Calculated properties

[SevenNet-0 (machine-learned potential)] IrAl7 (space group Fm-3m): volume of the conventional unit cell (Z = 4) = 493.9 Å³
[DFT-r2SCAN] Pb4Zn2Se5Te (space group P-3m1): volume of the conventional unit cell = 317.6 Å³, number of formula units Z = 1, volume per atom = 26.47 Å³
[optB86b-vdW] ScTaS4 (space group P2/m): volume of the conventional unit cell (Z = 1) = 124.9 Å³
[DFT-PBEsol] hexagonal YLuH6O6 (space group P-6, No. 174): volume of the conventional unit cell = 114.9 Å³, number of formula units Z = 1